Calculated properties

When orthorhombic ordered In0.25Al0.75P0.75Sb0.25 in No. 38 is calculated with PET-OMat-S (machine-learned potential), the lowest q = 0 optical phonon frequency ν_opt (minus sign if imaginary) is 35.27 cm⁻¹.
We ran PBEsol+D3(BJ) on rhombohedral AlCdSbSe in No. 160 and found that its lowest q = 0 optical phonon frequency ν_opt (minus sign if imaginary) is 38.59 cm⁻¹.
We ran HSE on NiRhAl2 in P4/mmm and found that its lowest q = 0 optical phonon frequency ν_opt (minus sign if imaginary) is 130.7 cm⁻¹.
When monoclinic AuAgS in No. 11 (-2% biaxial strain in the (100) plane) is calculated with SevenNet-l3i5+D3(BJ) (machine-learned potential), the lowest q = 0 optical phonon frequency ν_opt (minus sign if imaginary) is 17.68 cm⁻¹.
We ran r2SCAN+rVV10 on rhombohedral GeSbTe3 in No. 160 (-1.6% uniaxial strain along [1-100]) and found that its lowest q = 0 optical phonon frequency ν_opt (minus sign if imaginary) is 40.46 cm⁻¹.
When tetragonal AuRaSeF in No. 129 (-0.5% biaxial strain in the (110) plane) is calculated with HSE, the lowest q = 0 optical phonon frequency ν_opt (minus sign if imaginary) is -56.16 cm⁻¹.
We ran rVV10 on triclinic ordered TeOI3.5Br0.5 in No. 1 and found that its lowest q = 0 optical phonon frequency ν_opt (minus sign if imaginary) is 15.55 cm⁻¹.
When La3P2S in Immm is calculated with GGA-PBEsol, the lowest q = 0 optical phonon frequency ν_opt (minus sign if imaginary) is 104.3 cm⁻¹.